TlAgI2 [I4/mcm] by HSE06 hybrid DFT -> calculated Eg^dir 2.02 eV, calculated band gap in the presence of spin-orbit coupling 1.71 eV, calculated minimum direct band gap with spin-orbit coupling 1.71 eV
C12H8N4NiO2 [P21/c] by HSE06 hybrid DFT -> calculated Eg^dir 3.04 eV